Simulation summary

Crystal	Symmetry	Functional	Formation energy per atom [eV atom⁻¹]
HfNb2C2	Immm	PET-MAD-S 1.6 (machine-learned potential)	-0.8